Simulation summary

r2SCAN+rVV10 run on BaAl2Se4 (barium aluminum selenide) [Cccm] finished: heat capacity Cv at 50 K = 62.3 J/(mol K), heat capacity Cv at 100 K = 107.8 J/(mol K), heat capacity Cv at 200 K = 147.0 J/(mol K), heat capacity Cv at 298 K = 160.3 J/(mol K), heat capacity Cv at 600 K = 170.8 J/(mol K), heat capacity Cv at 1000 K = 172.9 J/(mol K)
DFT-r2SCAN run on AuCu3-type UGe3 [Pm-3m] finished: energy above the hull (EAH) = 0.0 meV atom⁻¹, cohesive energy per atom = 4.59 eV per atom, density of states at the Fermi energy = 0.76 per eV per atom, bare Sommerfeld coefficient = 7.16 mJ/(mol K²), D_calc = 9.98 g/cm^3, energy of formation including the spin-orbit interaction = -0.332 eV per atom; vs lab value: Sommerfeld coefficient 20.4 mJ/(mol K²), density 10.245 g/cm³ (Cu3Au type, X-ray), formation enthalpy -25.5 kcal/mol (298 K)
DFT-r2SCAN run on BaCa2V2O8 (barium calcium vanadium oxide) [R-3] finished: heat capacity Cv at 50 K = 46 J/(mol K), heat capacity Cv at 100 K = 117 J/(mol K), heat capacity Cv at 200 K = 203 J/(mol K), heat capacity Cv at 298 K = 247 J/(mol K), heat capacity Cv at 600 K = 298 J/(mol K), heat capacity Cv at 1000 K = 313 J/(mol K)
DFT-r2SCAN run on intermetallic LaCu2 [P6/mmm] finished: heat capacity Cv at 50 K = 35.4 J/(mol K), heat capacity Cv at 100 K = 59.4 J/(mol K), heat capacity Cv at 200 K = 70.5 J/(mol K), heat capacity Cv at 298 K = 72.9 J/(mol K), heat capacity Cv at 600 K = 74.4 J/(mol K), heat capacity Cv at 1000 K = 74.7 J/(mol K)
DFT-r2SCAN run on Pd(SeO3)2 [P2_1/c] finished: heat capacity Cv at 50 K = 27.9 J/(mol K), heat capacity Cv at 100 K = 69.3 J/(mol K), heat capacity Cv at 200 K = 127.8 J/(mol K), heat capacity Cv at 298 K = 163.8 J/(mol K), heat capacity Cv at 600 K = 204.3 J/(mol K), heat capacity Cv at 1000 K = 216.9 J/(mol K)
DFT-r2SCAN run on Mn2GaC MAX phase [P63/mmc] finished: energy above the hull (EAH) = 0.0 meV atom⁻¹, cohesive energy per atom = 4.40 eV per atom, density of states at the Fermi energy = 0.39 per eV per atom, bare Sommerfeld coefficient = 3.64 mJ/(mol K²), D_calc = 7.05 g/cm^3; vs lab value: density 6.96 g/cm³ (theoretical density from lattice parameters)
r2SCAN+U run on cubic CaMn7O12 finished: energy above the hull (EAH) = 0.0 meV atom⁻¹, density of states at the Fermi energy = 0.12 per eV per atom, bare Sommerfeld coefficient = 5.6 mJ/(mol K²), D_calc = 5.08 g/cm^3
PBEsol+DMFT run on intermetallic Co3NiPt4 [I4/mmm] finished: Sommerfeld constant = 125.60 mJ/(mol K²)